Calculated properties

| formula | symmetry | theory | remark | result |
|---|---|---|---|---|
| W8Ti7 | #136 | r²SCAN | - | unit cell volume 491.7 Å³; number of formula units Z 2; volume per atom 16.39 Å³ |
| Zn3Hg3Se3Te2S | #157 | PBE+D3(BJ) | - | volume of the conventional unit cell (Z = 1) 330.3 Å³ |
| VAcO3 | #74 | r2SCAN+U | - | unit-cell volume (Z = 4) 252.8 Å³ |
| TiHfGe4 | #38 | PET-MAD-S 1.6 (machine-learned potential) | - | volume of the conventional unit cell 202.2 Å³; number of formula units Z 2 |
| ZrCuRbTe2S | #63 | r2SCAN+rVV10 | - | volume of the unit cell 644.9 Å³; number of formula units Z 4 |
| Ca4O2F6 | #65 | r2SCAN+rVV10 | - | volume of the unit cell 314.6 Å³; number of formula units Z 2 |
| Cd4S2SeTe | #38 | PET-OMat-S (machine-learned potential) | - | cell volume 471.9 Å³; number of formula units Z 2 |
| PtW2Ta | #225 | BEEF-vdW | - | volume of the unit cell 266.2 Å³; number of formula units Z 4 |
| YBa2Ag3O6 | P4/mmm | r²SCAN | - | volume of the conventional unit cell 204.5 Å³; number of atoms in the cell 12; volume per atom 17.04 Å³ |
| Nb2TaMg3N6 | #12 | r2SCAN+SOC | - | cell volume (24 atoms) 250.0 Å³ |
| SnZnCu2O4 | #13 | r2SCAN+rVV10 | - | cell volume V 196.2 Å³; number of formula units Z 2 |
| PtRhLa4 | #11 | r²SCAN | - | unit cell volume 357.0 Å³; number of atoms in the cell 12 |
| AlGa3In2N6 | #8 | MACE-MPA-0+D3(BJ) (machine-learned potential) | - | unit cell volume (24 atoms) 299.4 Å³ |
| LiInRuH6 | P312 | LDA | - | unit-cell volume (Z = 1) 84.92 Å³; volume per atom 9.436 Å³ |
| hexagonal GeSb4Te7 | - | rVV10 | - | volume of the unit cell (Z = 1) 398.5 Å³ |
| RhNb | #10 | r²SCAN | - | volume of the unit cell (Z = 3) 94.10 Å³ |
| NpLaBa2O6 | #14 | r2SCAN+U | - | unit cell volume (Z = 2) 350.0 Å³ |
| V2Ru2Pt3Au | Fmmm | SevenNet-l3i5 (machine-learned potential) | - | unit cell volume 472.2 Å³; number of formula units Z 4 |
| B19 PdTi | #51 | PBEsol | - | volume of the unit cell 60.27 Å³; number of formula units Z 2 |
| Na5Mo2O8(OH)·H2O | #11 | HSE06 | - | volume of the conventional unit cell 558.8 Å³; number of formula units Z 2 |
| Sn3In3SrBa2H3 | #146 | r²SCAN | - | conventional cell volume (hexagonal axes) 942.2 Å³; number of formula units Z 3 |
| AuAgS | #63 | optB88-vdW | doubtful: it relaxed to a cell whose proportions differ from the given one's by over 8% | conventional cell volume 238.3 Å³; number of formula units Z 4 |
| Cu2ZnSnS4 | I-42m | vdW-DF3-opt2 | - | volume of the unit cell (Z = 2) 318.9 Å³ |
| Mg2Co5ZnB2 | P4/mbm | r²SCAN | - | cell volume V (20 atoms) 215.4 Å³ |
| Ni2GeSi | P21 | PET-OMat-S (machine-learned potential) | - | volume of the conventional unit cell 98.65 Å³; number of atoms in the cell 8 |
| Al2Ca4Si2O11 | #5 | r²SCAN | - | cell volume (Z = 2) 409.6 Å³ |
| MnAs | F-43m | LDA | - | unit-cell volume (Z = 4) 153.5 Å³; volume per atom 19.19 Å³ |
| Hg3Se2Te | #8 | HSE06 | - | volume of the conventional unit cell (Z = 2) 376.8 Å³ |
| CsCl-type AuEr | - | PET-OMat (a learned potential that was trained on PBE), at its own relaxed structure and not DFT's | - | cell volume V (Z = 1) 45.34 Å³ |
| VTaC2 | #123 | r²SCAN | - | volume of the conventional unit cell 40.83 Å³; number of atoms in the cell 4 |
| Zn2AuMgSe4 | #121 | r²SCAN | - | volume of the conventional unit cell (Z = 2) 387.8 Å³ |
| SnGe4STe4 | #8 | PBE | - | cell volume 553.0 Å³; number of atoms in the cell 20 |